Simulation summary

r²SCAN predicts that MgPtAg$_2$ [P4/mmm, #123] has a mean interband ε2 from 800 to 2500 nm of 44. r²SCAN gives Ba$_2$Pd$_6$PtSb [C2/m, #12] a reflectance (450 nm) of 52 %, a reflectance (550 nm) of 52 %, a reflectance (633 nm) of 53 % and a reflectance (650 nm) of 53 %. r2SCAN+rVV10 predicts that Y$_3$GaN [Pm$\bar{3}$m, #221] has a formation energy of -1.16 eV per atom. HSE06 gives HoCuPb [P6$_3$mc, #186] a undoped conductivity over relaxation time (300 K) of 110 ×10¹⁸ per Ω m s, a undoped conductivity over relaxation time (600 K) of 110 ×10¹⁸ per Ω m s and a undoped conductivity over relaxation time (900 K) of 110 ×10¹⁸ per Ω m s. r²SCAN gives WC (tungsten carbide) [Pm$\bar{3}$m, #221] a formation energy of 0.69 eV per atom. In the lab, WC (α, P-6m2) shows a formation enthalpy of -9.67 kcal/mol (298.15 K). r2SCAN+U+rVV10 predicts that Rb2CrCl3F [Immm] has a mean Bader charge (Rb) of 0.85 e, a mean Bader charge (Cr) of 1.51 e, a mean Bader charge (Cl) of -0.81 e and a mean Bader charge (F) of -0.81 e. r²SCAN gives LiCu$_2$BP$_2$O$_8$(OH)$_2$ [C2/c, #15] a mean on site force constant (Li) of 46 N/m, a mean on site force constant (Cu) of 206 N/m, a mean on site force constant (H) of 282 N/m, a mean on site force constant (B) of 515 N/m, a mean on site force constant (P) of 995 N/m and a mean on site force constant (O) of 391 N/m. rev-vdW-DF2 predicts that Cu$_2$CrCl$_6$ [R3, #146] has a formation energy of -0.86 eV per atom. r2SCAN+rVV10 gives La$_3$YSe$_4$ [Cmmm, #65] a plasma frequency of 5.10 eV, a rms Fermi velocity of 6.62 ×10⁵ m/s, a resistivity times mean free path of 13.5 ×10⁻¹⁶ Ω m², a lowest plasma frequency of 5.05 eV, a highest plasma frequency of 5.13 eV and a resistivity times mean free path along best axis of 13.3 ×10⁻¹⁶ Ω m². r2SCAN+U predicts that Ba2U2O7 [Imma] has a nearest neighbours (U–O) of 2.06 Å and a nearest neighbours (Ba–O) of 2.57 Å. r2SCAN shifted to the HSE06 gap gives Ac$_2$CrO$_6$ [C2/c, #15] a refractive index at long wavelengths of 2.14, an electronic permittivity of 4.56, a refractive index at 589 nm of 2.23, a birefringence at long wavelengths of 0.036, a birefringence at 589 nm of 0.051 and a Abbe number of 14. r²SCAN gives CaMgNi$_4$(100) surface [F$\bar{4}$3m, #216] (terminated by a half layer of Ca, with 2 Ni beneath) a moment within spheres of topmost atoms (Ni) of 0.51 μB. r2SCAN+rVV10 gives InMoS2 [P63/mmc] a calculated band gap of 0.00 eV. r2SCAN+rVV10 predicts that TlIn2PaBr8 [P2/m] has a formation energy of -1.15 eV per atom. r2SCAN with HSE06 band edges predicts that oxygen substituting for phosphorus in monoclinic zinc diphosphide (4e site (0.08, 0.74, 0.89)) has a transition level above valence band (+1/0) of 0.28 eV, a transition level below conduction band (+1/0) of 1.17 eV, a transition level above valence band (0/-1) of 1.00 eV and a transition level below conduction band (0/-1) of 0.45 eV. r²SCAN gives Sr₂AsBr [R-3m] (+1.2% (0001) biaxial strain) a lowest optical phonon at the zone centre (negative if imaginary) of 63.47 cm⁻¹, a mean electronic relative permittivity of 5.071 and a long-wavelength refractive index (mean over directions) of 2.252.